Calculated properties

- Ga3InP2Sb2 (P3m1, No. 156), -1.5% biaxial strain in the (0001) plane: r²SCAN a 4.106 Å, lattice parameter c 13.83 Å, density 5.176 g/cm3, mean nearest-neighbour distance 2.489 Å, d_min(In–first shell) 2.536 Å, maximum distance from In to its first-shell neighbors 2.571 Å
- Ba2GeO4 (Pnma, No. 62): r²SCAN wavenumber of the most intense infrared band 657 cm⁻¹, integrated molar absorption coefficient of the strongest IR band 542 km/mol, sum of infrared (IR) band intensities 3819 km/mol, highest polar LO phonon frequency 757 cm⁻¹
- IrMoO6Ru (P3m1, No. 156), -1% biaxial strain in the (0001) plane: GGA-PBEsol magnetic moment 0.20 Bohr magnetons per atom
- KH2SI (Pmma): HSE theoretical E_gap 4.97 eV